Simulation summary

- ZnWO4 (space group #13): hybrid DFT (HSE06) calculated band gap 4.41 eV
- MgHg3SSe2Te (space group Cm): PBEsol0 calculated band gap 1.28 eV
- Ga2AsBi (space group I-42d): hybrid DFT (HSE06) calculated band gap 0.00 eV
- PbC12N4H10Br2 (space group #2): r2SCAN+rVV10 calculated band gap 1.76 eV
- SrBiAlTiO6 (space group #146): hybrid DFT (HSE06) calculated band gap 3.77 eV
- alpha-InCl (space group #198): HSEsol calculated band gap 2.57 eV
- Sr2Mn3Sb2O2 (space group #139): hybrid DFT (HSE06) calculated band gap 0.00 eV
- LiAs3O8 (space group #12), ε_biax = +1.5% in the (001) plane: evGW@r2SCAN calculated band gap 4.67 eV
- ordered Y3Ru2Zn0.5Cd0.5 (space group #123), 1/1 SL: WC calculated band gap 0.00 eV
- AgInSn2(110) slab (space group #123), 11.7 Å slab: hybrid DFT (HSE06) calculated band gap 0.00 eV
- La3MnFeS7 (space group #173): DFT (r2SCAN) calculated band gap 1.20 eV
- VSi2 (space group #68): DFT (r2SCAN) calculated band gap 0.00 eV; vs measured: VSi2 (P6222): band gap = 0 eV (a metal, no gap)
- KTl2MnBr6 (space group P-1): hybrid DFT (HSE06) calculated band gap 0.93 eV
- ordered HgSn0.5Ge0.5As2 (space group #82): hybrid DFT (HSE06) calculated band gap 0.00 eV
- FrNa2NbSe4 (space group #121): hybrid DFT (HSE06) calculated band gap 2.56 eV
- YMg30MnO32 (space group #123): hybrid DFT (HSE06) calculated band gap 0.00 eV
- CsAuC2 (space group #123): DFT (PBEsol) calculated band gap 1.74 eV
- Sn6H18F2N2Pd (space group #12), under an applied pressure of 3 GPa: r2SCAN+rVV10 calculated band gap 1.86 eV
- SrHfPt (space group #129): hybrid DFT (HSE06) calculated band gap 0.00 eV
- BaZnAsF (space group #129): DD-r2SCANH with spin-orbit coupling calculated band gap 1.21 eV
- NaSrSn2 (space group Cmcm): hybrid DFT (HSE06) calculated band gap 0.00 eV
- BaAuO2 (space group #194), +3.38% [0001]/[11-20] shear strain: DFT (PBEsol) calculated band gap 0.00 eV
- Rb2La2NpS6 (space group #12): hybrid DFT (HSE06) calculated band gap 2.81 eV
- Ti2ZrO6 (space group #164): hybrid DFT (HSE06) calculated band gap 3.03 eV
- K2CrOF5 (space group #63): hybrid DFT (HSE06) calculated band gap 4.16 eV
- Li6BiP (space group R-3m): hybrid DFT (HSE06) calculated band gap 1.04 eV
- Ba3P4O13 (space group #1): hybrid DFT (HSE06) calculated band gap 7.14 eV
- KScSe4 (space group #125): hybrid DFT (HSE06) calculated band gap 0.90 eV
- CdSnSeTe (space group I-4m2), on the lattice of SnPbSeTe: DFT (r2SCAN) calculated band gap 0.00 eV
- Ca2Fe7O11 (space group C2/m): DFT (r2SCAN) calculated band gap 0.31 eV
- NaEuIrH6 (space group F-43m): DFT (r2SCAN) calculated band gap 0.16 eV
- Cu2ZnHfS4 (space group I-42m), -0.8% biaxial strain in the (001) plane: HSE12s+SOC calculated band gap 2.55 eV